{"compound": "trigonal As4Ca3Cu2Mg2", "space_group": "P-3m1", "method": "r²SCAN with spin–orbit coupling", "remark": "The undoped crystal's own electrons and holes change the coefficient by 10 μV/K or more up to 10¹⁸ per cm³ at 600 K and up to 10¹⁹ at 900 K, and the second set's often at heavier doping and lower temperature too. Those values hang on the gap, and on giving electrons and holes the same relaxation time. r2SCAN usually makes a gap too narrow. HSE06 gives these bands a gap of 0.87 eV", "undoped conductivity over relaxation time (300 K) [×10¹⁸ per Ω m s]": 0.00011, "undoped conductivity over relaxation time (600 K) [×10¹⁸ per Ω m s]": 0.050, "undoped conductivity over relaxation time (900 K) [×10¹⁸ per Ω m s]": 0.50}